Simulation summary

- D019 Co3Pt (space group P63/mmc, no. 194): PBEsol+DMFT at 600 K with a fixed double counting smaller of the magnetic-ion shares of the valence and conduction band edge states in DMFT, taken as 0 when no gap exists or a wide band sets it 0.00 %, electronic heat capacity coefficient by DMFT 75.2 mJ/(mol K²)
- Zr3Fe3BeSi2 (space group P-62m), double counting: fixed, bands: pbesol, kelvin: 600: PBEsol+DMFT at 600 K with a fixed double counting smaller of the magnetic-ion shares of the valence and conduction band edge states in DMFT, taken as 0 when no gap exists or a wide band sets it 0.00 %, electronic heat capacity coefficient by DMFT 40.5 mJ/(mol K²)
- Nd3Ni2Al5 (space group Immm, no. 71), double counting: fixed, bands: r2scan, kelvin: 600: r²SCAN+DMFT at 600 K with a fixed double counting (remark: 4f levels left out) smaller of the magnetic-ion shares of the valence and conduction band edge states in DMFT, taken as 0 when no gap exists or a wide band sets it 0.00 %, electronic heat capacity coefficient by DMFT 17.5 mJ/(mol K²)
- Ti3CrMn2C (space group Fd-3m, no. 227), double counting: fixed, bands: pbesol, kelvin: 600: PBEsol+DMFT at 600 K with a fixed double counting smaller of the magnetic-ion shares of the valence and conduction band edge states in DMFT, taken as 0 when no gap exists or a wide band sets it 0.00 %, electronic heat capacity coefficient by DMFT 30.8 mJ/(mol K²)